compound  symmetry  theory  volume [Å³ per atom]
AgHg2GaS4  I-42m  hybrid DFT (HSE06)  23.8